When Al1 F6 Ni1 Tl1 (P312, No. 149) is calculated with r²SCAN+U, the total magnetic moment is 2.00 μB/formula unit.

When Ga1 Mn1 Pt2 (Fm-3m, No. 225) is calculated with RPBE (remark: another spin order may be lower), the total magnetic moment is 4.18 μB/formula unit.